DFT results

triclinic BaAg2SnTeS3 [P1] | r2SCAN+rVV10 | barium electric field gradient (Vzz): 2.59 ×10²¹ V/m² | Ba quadrupolar asymmetry parameter ηQ: 0.69 | Ba NQCC (absolute value): 14.8 MHz | highest nuclear quadrupole resonance frequency of barium: 7.97 MHz | tin electric field gradient (Vzz): 2.34 ×10²¹ V/m² | Sn quadrupolar asymmetry parameter ηQ: 0.67
orthorhombic La3CuAl4 [Pmmn] | DFT-r2SCAN | bare Drude plasma energy: 2.30 eV | minimum unscreened plasma energy over polarizations: 1.72 eV | lowest bulk plasmon energy: 12.18 eV | −ε′/ε″ (633 nm): 0.09 | percentage of solar radiation absorbed by an opaque slab: 41 % | daylight transmission at 10 nm thickness: 21 %
tetragonal SrPdAuSi2 [I-4m2], under uniaxial strain of -2.4% in the [110] direction | r2SCAN+SOC | density of states within about 0.2 eV of the Fermi energy: 0.422 states/eV per atom | strain energy: 3.296 meV/atom | uniaxial stress (+ tensile, − compressive): -2.434 GPa
Fm-3m Cu(110) on I-42d CdSnAs2(110), fit 3 | r2SCAN+rVV10 | d_min (film–substrate): 2.33 Å | dipole-induced potential shift at the interface: -0.243 eV
triclinic Li3Mn2O5 [P-1] | r2SCAN+U | E_above_hull: 30 meV/atom | density: 4.04 g/cm³
SrSiAs2 [I-42d], (102) surface | r2SCAN+rVV10 | surface energy σ: 0.78 J m⁻²
orthorhombic Ge2SeS (012) [Pmc2_1], top layer Se, then S and Ge, from the bulk band edges | DFT-HSE06 | conduction band minimum below the vacuum level: 3.82 eV
tetragonal CrMnIr2 [P4/mmm] | DFT-r2SCAN | Cr 3d PDOS per atom integrated over occupied states: 5.0 | centroid of the occupied Cr 3d PDOS (EF = 0): -2.13 eV | Mn 3d PDOS per atom integrated over occupied states: 5.6 | centroid of the occupied Mn 3d PDOS (EF = 0): -2.81 eV | Ir 5d PDOS per atom integrated over occupied states: 8.0 | centroid of the occupied Ir 5d PDOS (EF = 0): -3.28 eV